PET-OMat-S (machine-learned potential) gives Mn5CdSe (P4/mmm) (+0.8% biaxial strain in the (001) plane) a V/N of 16.2 Å^3/atom.